First-principles data

PET-OMat-S (machine-learned potential) gives As3Au2Ba3Pt (space group #155) a unit cell volume (hexagonal axes) of 748.7 Å³ and a number of formula units Z of 3.
HSE06 predicts that GeSe4Sn2 (space group #12) has a unit-cell volume of 362.9 Å³ and a number of atoms in the cell of 14.